[PBEsol] tin diselenide (SnSe₂) (space group P6₂22, hexagonal): cell volume (Z = 3) = 379.9 Å³
[r2SCAN] Pt₄Cu (space group I4/m, tetragonal): volume of the unit cell (Z = 2) = 146.3 Å³
[PBE] Ge₃C₂ (space group Cm, monoclinic): cell volume V = 283.3 Å³, number of atoms in the cell = 20, volume per atom = 14.16 Å³
[r2SCAN] Co₆ZnP₄ (space group P6̄m2, hexagonal): unit cell volume (Z = 1) = 121.7 Å³, volume per atom = 11.06 Å³
[r2SCAN-L] Ta5W3 (space group Im-3m): unit cell volume (Z = 2) = 276.7 Å³, volume per atom = 17.29 Å³
[SevenNet-l3i5 (machine-learned potential)] Zr₆CO₅ (space group P4/mmm, tetragonal): cell volume = 159.3 Å³, number of formula units Z = 1
[r2SCAN] KScNb₂O₆ (space group P4/mmm, tetragonal): conventional cell volume (Z = 1) = 125.8 Å³
[PET-OMAD-S (machine-learned potential)] Cu₃Ag₃Sn₂ (space group Pmm2, orthorhombic): cell volume (8 atoms) = 128.5 Å³, volume per atom = 16.07 Å³
[LAK] tetrahydroxydiboron (H₄B₂O₄) (space group P2₁/c, monoclinic): volume of the conventional unit cell (40 atoms) = 348.8 Å³, volume per atom = 8.720 Å³
[r2SCAN] CsPbO(CO₃) (space group P6̄, hexagonal): volume of the unit cell (Z = 1) = 120.9 Å³
[r2SCAN] AuCu I: conventional cell volume (Z = 1) = 29.06 Å³
[AM05] wurtzite gallium phosphide: cell volume = 80.55 Å³, number of formula units Z = 2, volume per atom = 20.14 Å³